DFT results

According to r²SCAN, Zn2Si2PSb3 (C2) has a volume of the unit cell (16 atoms) of 400.6 Å³.
At the PET-MAD-S 1.6 (machine-learned potential) level, SnTiO<sub>4</sub> (I4<sub>1</sub>/amd) shows a conventional cell volume of 289.6 Å³, a number of formula units Z of 4 and a volume per atom of 12.06 Å³.
At the r²SCAN level, CaBe2Ge2-type Co<sub>2</sub>ThP<sub>2</sub> shows a unit cell volume (10 atoms) of 146.7 Å³ and a volume per atom of 14.67 Å³.
At the SCAN level, tetragonal HfNbO4 (hafnium niobium oxide) (#119) shows a unit cell volume of 164.0 Å³ and a number of atoms in the cell of 12.
At the WC level, O3-LCO shows a conventional cell volume (hexagonal axes) of 95.27 Å³ and a number of formula units Z of 3.
At the r²SCAN level, Mn4FeNi5 (P4/m) shows a volume of the unit cell of 122.9 Å³, a number of atoms in the cell of 10 and a volume per atom of 12.29 Å³.
At the PET-OMat-S (machine-learned potential) level, NbCd3 (Pm-3m) shows a unit cell volume of 80.37 Å³, a number of formula units Z of 1 and a volume per atom of 20.09 Å³.
According to PET-OMat-S (machine-learned potential), Zn<sub>2</sub>Cd<sub>3</sub>MgS<sub>6</sub> (Cm) has a cell volume (Z = 2) of 565.4 Å³.
At the r²SCAN+rVV10 level, RhTeI (C2/m) shows a cell volume of 334.9 Å³ and a number of atoms in the cell of 12.
According to r²SCAN+rVV10, lead oxalate (C2/c) has a conventional cell volume of 360.5 Å³ and a number of atoms in the cell of 28.
According to r²SCAN, Na<sub>3</sub>N<sub>2</sub>H<sub>3</sub> (Pm) has a unit cell volume of 99.44 Å³ and a number of formula units Z of 1.
According to HSE, MoV<sub>4</sub>Ti (F-43m) has a unit cell volume of 338.3 Å³ and a number of atoms in the cell of 24.
At the MACE-MPA-0 (machine-learned potential) level, ScCuS2 (R3m) shows a unit cell volume (hexagonal axes) of 226.8 Å³, a number of atoms in the cell of 12 and a volume per atom of 18.90 Å³.
At the r²SCAN+D3(BJ) level, CH<sub>7</sub>P<sub>7</sub>O<sub>4</sub> (Pc) shows a cell volume (Z = 2) of 540.7 Å³.
According to OFR2, ZnMg<sub>5</sub>O<sub>6</sub> (R32) has a unit cell volume (hexagonal axes, Z = 3) of 395.3 Å³.
At the GGA-PBE level, Ti<sub>3</sub>CN<sub>2</sub> (C2/c) shows a unit cell volume (Z = 4) of 235.2 Å³.